Calculated properties

Formula  Symmetry  Theory  Unit cell volume [Å³]  Number of formula units Z  Volume per atom [Å³]
NbMoSiGe₃  Amm2  DFT (PBEsol)  180.1  2  15.01